[r2SCAN's bands fitted to HSE06's (with spin-orbit coupling)] trigonal RbZr2N3 in P-3m1, temperature: 300, bands: hse06, carriers: electrons, doping: 19: HSE06+SOC band gap of the bands used = 2.48 eV
[DFT (r2SCAN)] tetragonal Sc4TiSb5 in I4/mmm: g(EF) = 0.39 per eV per atom
[DFT (r2SCAN)] cubic EuAlF6 in Fm-3m: electron effective mass = 24.00 m_0
[hybrid DFT (HSE06)] Fe2VS4 in C2: calculated direct gap Eg^dir = 1.15 eV
[TPSS] tetragonal SrCaCo8Sn4 in I422: average DOS within approximately ±0.4 eV of the Fermi level = 1.103 states/eV per atom, spin polarization near the Fermi level = -52.96 %, highest spin magnetic moment among all atomic sites = 1.451 Bohr magnetons
[DFT (r2SCAN)] monoclinic Sb3O4Cl in P2/c: vibrational contribution to the free energy at 50 K = 50 meV atom⁻¹, vibrational contribution to the free energy at 100 K = 46 meV atom⁻¹, vibrational contribution to the free energy at 200 K = 30 meV atom⁻¹, vibrational contribution to the free energy at 298 K = 5 meV atom⁻¹, vibrational contribution to the free energy at 600 K = -110 meV atom⁻¹, vibrational contribution to the free energy at 1000 K = -319 meV atom⁻¹
[DFT (r2SCAN)] MgZr5P6 in C2/m: 4d orbital population per Zr atom (occupied states) = 3.0, 3p orbital population per P atom (occupied states) = 4.0, band center ε_3p − EF of occupied P states = -3.82 eV
[PET-MAD-S 1.6+D3(BJ) (machine-learned potential)] trigonal HfPt2S3Se3 in P3m1: formation energy per atom = -0.85 eV per atom
[DFT (r2SCAN)] TiTa6Rh in Amm2: shear modulus μ = 72.7 GPa, modulus of elasticity = 195 GPa, Poisson's ratio (μ) = 0.34, crystallographic density Dx = 14.9 g/cm³, K = 202 GPa, universal anisotropy index (5G_V/GR + KV/KR − 6) = 0.07
[DFT (r2SCAN)] tetragonal HfPt6Ga in P4/mmm: basal-plane resistivity due to electron-phonon scattering at 300 K = 30.38 μΩ-cm, c-axis ρe-ph at 300 K = 29.14 μΩ-cm, electron-phonon interaction constant lambda = 0.313, mean free path le of conduction electrons at 300 K = 6.553 nm
[DFT (r2SCAN)] LaNi3Al9 in R32: electron count per formula unit in the interstitial region = 0.63
[r2SCAN+rVV10] GeTe2 in C2/c: resistivity × MFP, worst axis = 354 ×10⁻¹⁶ Ω m²
[PET-MAD-S 1.6 (machine-learned potential)] orthorhombic MgHg2Zn3Se6 in Pmm2: formation energy per atom = -0.75 eV per atom
[DFT (PBEsol)] 1T-PdTe2, [11-20] axis strained uniaxially by -1%: wavenumber of the lowest-lying optical phonon at the Brillouin zone centre (negative if imaginary) = 79.96 cm^-1
[DFT (r2SCAN)] orthorhombic AgAl5 in Pmmm: CIE 1976 lightness = 93, a* value = 1, CIE b* = -1, colour coordinate C* (CIELAB) = 1
[r2SCAN+rVV10] BaTe2 in I4/mcm: average Bader volume per Ba atom = 28.5 Å³, average Bader volume per Te atom = 43.6 Å³